When the Mg(Ir) defect in IrSbPS₄Br₃ [P1̄] is calculated with r²SCAN+rVV10, against HSE06's band edges, the acceptor level position above Ev is 0.69 eV, the depth of the deepest CTL from the closest band edge is 0.69 eV, the defect PL peak position is 1.61 eV and the classical capture barrier is 2.35 eV. We ran r²SCAN, against HSE06's band edges on the Zn(Ga) defect in CuCdGaS₃ [Cm] and found that its acceptor level position above Ev is 0.52 eV, its depth of the deepest CTL from the closest band edge is 0.52 eV, its defect PL peak position is 0.82 eV and its classical capture barrier is 2.34 eV. We ran a hydrogen-like model (on r²SCAN+rVV10's band mass) on the Mg(In) defect in zincblende InP (remark: a hydrogen-like estimate) and found that its acceptor level position above Ev is 0.05 eV and its depth of the deepest CTL from the closest band edge is 0.05 eV.